Computed values

compound; symmetry; system; theory; result
orthorhombic barium nickel scandium oxide (BaNi2Sc8O15); Cmc2_1; -; r2SCAN+U; "conduction-band density-of-states effective mass 16 m_0; 300 K effective density of conduction-band states N_C 1.6e+21 cm⁻³; separation between the lowest conduction band and the next one of the same spin 0.00 eV; effective mass of a hole (m*_h) 38 m_0; m_dh* 18 m_0; hole effective density of states (Nv) at 300 K 2e+21 cm⁻³"
skutterudite-type NiSb3(211); -; outermost layer Sb, subsurface a half layer of Sb and Ni2Sb2 and, on the other side, outermost layer a half layer of Sb, subsurface Ni2Sb4, Sb, 2 Sb and Ni2Sb2; r²SCAN; "mean surface energy γ 0.69 J m⁻²; tensile surface stress averaged over both faces and all in-plane directions 0.9 N/m"
orthorhombic cobalt niobium selenide (CoNbSe4); Pmn2_1; -; r2SCAN+rVV10; "Co-3d N(E_F) per eV per Co atom 0.077; Nb-4d N(E_F) per eV per Nb atom 0.35; Se-4p N(E_F) per eV per Se atom 0.16"
rhombohedral As3 Co3 Ni1 S5; R3; -; r²SCAN; "4p orbital population per As atom (occupied states) 3.3; arsenic 4p band centre (filled states only, Fermi level at zero) -4.18 eV; 3p orbital population per S atom (occupied states) 4.4; sulfur 3p band centre (filled states only, Fermi level at zero) -5.03 eV"
triclinic C20H28N4NiO14(1-10); P-1; outermost layer H, subsurface H2N (out of CH4ON), 2 C (out of C4H), C2H (out of C4H), CH2O (out of CH4ON), HO and N; r2SCAN+rVV10; "offset of the empty surface band minimum below the bulk CBM 0.10 eV; isotropic surface stress f (tensile positive) 0.2 N/m"
cubic radium scandium uranium oxide (Ra2ScUO6); Fm-3m; -; r2SCAN+U; net magnetization 0.00 μB/atom
RbNdO2; R-3m; -; r²SCAN; "O NQCC (absolute value) 0.340 MHz; highest ν_NQR(O) 0.102 MHz"
TcO3F; P21/c; at 300 K; r2SCAN+rVV10; "phonon thermal conductivity (κ_ph) 1.6 W/(m K); lattice thermal conductivity κ_L for 100 nm grains 1.4 W/(m K); lattice thermal diffusivity α_L 0.69 mm²/s; volumetric heat capacity at constant volume 2.32 MJ/(m³ K)"
spinel tin nitride; Fd-3m; -; LDA; E_form -0.08 eV atom⁻¹
cubic magnesium titanium nitride (MgTi3N); Pm-3m; -; r²SCAN; "electron-phonon coupling strength 0.35; percentage of the electron-phonon coupling constant λ from the three lowest branches 35 %; SC transition temperature (Tc) 0.14 K; anisotropic superconducting transition temperature 0.18 K; superconducting transition temperature from the McMillan formula 0.16 K; Allen–Dynes T_c 0.16 K"
hexagonal intermetallic Ba5Ga2Al3Pb; P-6m2; -; r²SCAN; "CIELAB lightness L* 76; color coordinate a* 2; CIELAB b* 2; CIELAB chroma C* 3"
tetragonal strontium magnesium vanadium oxide (SrMg2V2O8); I4_1cd; (110) slab, outermost layer a half layer of O, subsurface O (out of MgV2O4), MgV2O3 (out of MgV2O4), a half layer of O and O, from the bulk band edges; r²SCAN; surface ionisation energy 9.04 eV
BaCuSi2O6; Pc; -; HSE06; E_form -2.60 eV atom⁻¹
rhombohedral cesium iridium fluoride (CsIrF6); R-3m; +1.5% [0001] uniaxial strain; PBEsol; "spin polarization near the Fermi level -100 %; largest single-site spin moment (m_max) 1.235 μ_B; strain energy -0.048 meV/atom; tension-positive uniaxial stress 0.372 GPa"
triclinic S5 Sr2 Te2; P-1; -; r2SCAN+rVV10; "hull distance 86 meV/atom; crystal binding energy relative to isolated atoms 3.75 eV atom⁻¹; mass density 3.97 g cm⁻³; heat of formation with spin-orbit effects included -1.050 eV atom⁻¹"
tetragonal lanthanum iridium indium antimonide (La2Ir4InSb3); P-4m2; -; r²SCAN; "volume-normalized absorption cross section of a small nanosphere in water (400–700 nm) 15 μm²/μm³; volume-normalized absorption cross section of a small nanosphere in water (700–1350 nm) 7.1 μm²/μm³"
orthorhombic hafnium copper oxide (Hf3CuO); Cmcm; -; r²SCAN; interband ε_2 averaged over 800–2500 nm 22
orthorhombic intermetallic MnFe; Imma; -; r²SCAN; mean atomic volume 12.8 Å³ per atom
CuCr2O4; I41/amd; start: r²SCAN+U; DFT (r2SCAN+U); band gap of the r2SCAN+U starting point for G0W0 0.79 eV
tetragonal intermetallic La5Sc4Sn4; I4/m; -; r²SCAN; "EFG V_zz (Sc) -1.54 ×10²¹ V/m²; Sc-site field-gradient asymmetry parameter 0.16; Sc NQCC (absolute value) 8.21 MHz; highest ν_NQR(Sc) 1.76 MHz; EFG V_zz (Sn) -3.62 ×10²¹ V/m²; Sn-site field-gradient asymmetry parameter 0.96"
Ge8Se7S; P-1; -; GW (G0W0@r2SCAN); "quasiparticle weight at the valence band maximum 0.77; quasi-particle pole strength at the conduction band bottom 0.78; computed band gap in the presence of spin-orbit coupling 1.58 eV"
tetragonal intermetallic Ba2MgPt4In3; P-4m2; -; r²SCAN; "interband ε_2 at 3 eV 9.0; interband ε_2 at 5 eV 5.0"
tetragonal beryllium cadmium telluride (BeCd4Te5); I-4; -; PET-OMat-S (machine-learned potential); E_form -0.43 eV atom⁻¹
tetragonal intermetallic ScRh2Sn; P4/mmm; -; r²SCAN; "reflectance (λ = 450 nm) 47 %; reflectance (λ = 550 nm) 48 %; reflectance (λ = 633 nm) 48 %; reflectance (λ = 650 nm) 49 %"